Calculated properties

At the r²SCAN with HSE06 band edges level, a Ti5Sn3/BeTe(001) stack (remark: this method failed its lab check) shows a Schottky barrier to the conduction band of 1.22 eV and a Schottky barrier to the valence band of 1.19 eV.